* F-43m InP(100) on I-42m Cu2CdGeSe4(001): r2SCAN+rVV10 ideal work of separation 1.37 J/m², shortest interatomic distance across the interface 2.23 angstrom, potential step due to the interface dipole 0.31 eV
* Mg2Zn3 (Cmce): DFT (r2SCAN) (remark: metallic, and in good metals electrons carry most of the heat) B/G 1.63, longitudinal wave velocity 4.99 km/s, shear-wave speed cs 2.90 km/s, average sound velocity 3.22 km/s, T_Debye 369 K, lower limit of lattice thermal conductivity 0.89 W m⁻¹ K⁻¹
* lithium orthoniobate (I4/mmm): hybrid DFT (HSE06) calculated smallest valence-to-conduction band gap at the same k-point 2.717 eV
* CrFeIr6 (P-6m2): DFT (r2SCAN) nearest-neighbour Fe–Ir distance 2.65 angstrom, nearest-neighbour Cr–Ir distance 2.66 angstrom
* CuRh2W (I4/mmm), (100) facet, 9.6 Å film: PET-OMAD-S (machine-learned potential) E_surf 2.66 J/m²
* Ag14InMg (Amm2): DFT (r2SCAN) atomic volume 17.6 A^3/atom
* AgBa2O4 (I4/mmm): hybrid DFT (HSE06) lowest zone-centre optic mode frequency (negative when imaginary) 85.94 1/cm
* TlCrI4 (C2/c): r2SCAN+U+rVV10 magnitude of the spin contribution to the chromium magnetic moment in the presence of SOC 3.20 μB
* Cu2O4SiZn (C2/m): DFT (PBEsol) (remark: without LO-TO splitting) highest Γ-point phonon frequency 763 1/cm
* Mo5Pt3 (Cmmm): hybrid DFT (HSE06) electronic density of states near the Fermi level (within about 0.2 eV) 0.546 states/eV per atom, Hill shear modulus 136.2 GPa, Hill Young's modulus EH 355.2 GPa, polycrystalline Poisson's ratio ν (Hill average) 0.304, longitudinal wave speed cL in a polycrystal 5.739 km/s, isotropic aggregate VS 3.045 km/s
* F6VZr (Fm-3m), inner-shell 1s electrons of F atoms: r2SCAN+U EB referred to the valence-band maximum (VBM) 686.05 eV
* IrSe2F (P3m1): hybrid DFT (HSE06) calculated E_gap 1.93 eV
* Ba2Mg15Zn2 (R-3m): DFT (r2SCAN) stiffness matrix element C11 61.3 GPa, stiffness matrix element C12 23.4 GPa, stiffness matrix element C13 13.2 GPa, stiffness matrix element C33 76.7 GPa, stiffness matrix element C44 19.5 GPa, stiffness matrix element C14 -0.2 GPa
* Y4Au3Ga (Pmm2): DFT (r2SCAN) interband part of Im ε(ω) at a photon energy of 0.5 eV 71, interband part of Im ε(ω) at a photon energy of 0.75 eV 45, interband part of Im ε(ω) at a photon energy of 1 eV 30, interband part of Im ε(ω) at a photon energy of 1.25 eV 30, interband part of Im ε(ω) at a photon energy of 1.5 eV 24, interband part of Im ε(ω) at a photon energy of 2 eV 14
* P63/mmc Zn(0001) on Fm-3m Rb2Se(111): r2SCAN+rVV10 (remark: this method failed a lab check: work of separation) ideal work of separation 0.368 J/m²
* cubic Lu2O3 (100) on a trigonal GeO2 (10-11) substrate: r2SCAN+rVV10 shortest interatomic distance across the interface 1.70 angstrom
* orthorhombic perovskite scandium aluminate: PBE0 calculated E_gap 7.38 eV
* Ga3Sr4Zn (Pmm2): DFT (r2SCAN) stiffness matrix element C44 19.8 GPa, stiffness matrix element C55 11.6 GPa, stiffness matrix element C66 22.2 GPa
* RbNdP4O12 (C2/c): DFT (r2SCAN) ΔE(VB1–VB2) 0.00 eV
* Cr3MgO9 (Cc): r2SCAN+U B/G 1.16, longitudinal wave velocity 4.32 km/s, shear-wave speed cs 2.74 km/s, average sound velocity 3.01 km/s, T_Debye 361 K, lower limit of lattice thermal conductivity 0.89 W m⁻¹ K⁻¹
* C10H16Br4Se (C2/c): r2SCAN+rVV10 shifted to the HSE06 gap refractive index for 589 nm light polarised parallel to the b-axis 1.79, index of refraction at 14° to the a-axis for a wavelength of 589 nm 1.80, n at 589 nm along the indicatrix axis 57° from the crystallographic c axis 2.23
* titanium monoxide (P1): r2SCAN+U average atomic basin volume of titanium from Bader analysis 10.1 Å³, average atomic basin volume of oxygen from Bader analysis 12.0 Å³
* NaGdGe2O6 (C2/c): DFT (r2SCAN) E above hull 20 meV atom⁻¹, cohesive energy of the solid 5.37 eV per atom, density 5.02 g/cc
* ruthenium monoboride (P-6m2), -2% biaxial strain in the (10-10) plane: PET-OMAD-S (machine-learned potential) lowest zone-centre optic mode frequency (negative when imaginary) 544.0 1/cm